V$_{9}$O$_{17}$ in P$\bar{1}$
functional: r2SCAN meta-GGA
unit-cell volume (52 atoms): 514.8 Å³

TlNiCoMn in F$\bar{4}$3m
functional: DFT-LDA
unit-cell volume (Z = 4): 208.9 Å³

GaScAs$_{2}$O$_{8}$ in P$\bar{4}$
functional: GGA-PBEsol
unit-cell volume: 220.0 Å³
number of atoms in the cell: 12

AlBO$_{3}$ in Pnma
functional: r2SCAN meta-GGA
unit-cell volume (20 atoms): 163.2 Å³

NdSF in P4/nmm
functional: r2SCAN meta-GGA
unit-cell volume (6 atoms): 106.6 Å³

HoDy$_{2}$Rb$_{3}$O$_{6}$ in C2/m
functional: r2SCAN meta-GGA
unit-cell volume (Z = 2): 407.0 Å³

CrNaTe$_{2}$ in Fd$\bar{3}$m
functional: GGA-PBE
unit-cell volume: 1674 Å³
number of formula units Z: 16
volume per atom: 26.16 Å³

Sn$_{2}$Sr$_{2}$SeS$_{3}$ in Cm
functional: GGA-PBEsol
unit-cell volume: 422.6 Å³
number of formula units Z: 2

SrCuCrF6 in P21
functional: r2SCAN+U
unit-cell volume (72 atoms): 931.7 Å³
volume per atom: 12.94 Å³

Mo$_{3}$Si$_{4}$C$_{7}$ in R3m
functional: HSE06 hybrid DFT
unit-cell volume (hexagonal axes, 42 atoms): 472.0 Å³

InAuPd$_{2}$ in P4$_{2}$/mmc
functional: GGA-PBEsol
unit-cell volume: 261.9 Å³
number of atoms in the cell: 16

InMnNi$_{2}$ in Fm$\bar{3}$m
functional: PET-OMat-S (machine-learned potential)
unit-cell volume (Z = 4): 220.5 Å³

Ac$_{2}$Ge$_{2}$O$_{7}$ in P2$_{1}$/c
functional: r2SCAN meta-GGA
unit-cell volume (44 atoms): 651.6 Å³

ordered PbZr$_{0.5}$Hf$_{0.5}$O$_{3}$ in Pmm2
functional: r2SCAN meta-GGA
unit-cell volume: 144.6 Å³
number of atoms in the cell: 10

perovskite SnBaO$_{3}$
functional: PET-OMAD-S (machine-learned potential)
unit-cell volume (5 atoms): 70.23 Å³

Ca$_{10}$Si$_{3}$O$_{24}$S$_{3}$F$_{2}$ in P$\bar{6}$
functional: r2SCAN meta-GGA
unit-cell volume: 530.0 Å³
number of formula units Z: 1

Ga$_{3}$Pt$_{3}$Mg in R$\bar{3}$
functional: r2SCAN meta-GGA
unit-cell volume (hexagonal axes): 683.3 Å³
number of formula units Z: 6
volume per atom: 16.27 Å³

RhFe$_{5}$ in C2/m
functional: MACE-MPA-0 (machine-learned potential)
unit-cell volume: 150.0 Å³
number of atoms in the cell: 12

BaCo2Cl6 in C2/c
functional: r2SCAN+U+rVV10
unit-cell volume: 987.5 Å³
number of atoms in the cell: 36

CaPS3 in R-3
functional: DFT-LDA
unit-cell volume (hexagonal axes): 659.5 Å³
number of formula units Z: 6

α-cristobalite SiO$_{2}$ in P4$_{1}$2$_{1}$2
functional: rigid-ion Morse (force field)
unit-cell volume (Z = 4): 159.3 Å³
volume per atom: 13.27 Å³

Ta2O5 in I4/mmm
functional: GGA-PBEsol
unit-cell volume (Z = 2): 264.5 Å³
volume per atom: 18.89 Å³

Cu$_{2}$SiS$_{3}$ in Cmc2$_{1}$
functional: r2SCAN meta-GGA
unit-cell volume (24 atoms): 418.7 Å³

MoNb$_{3}$ in Pm$\bar{3}$m
functional: r2SCAN meta-GGA
unit-cell volume (4 atoms): 71.80 Å³
volume per atom: 17.95 Å³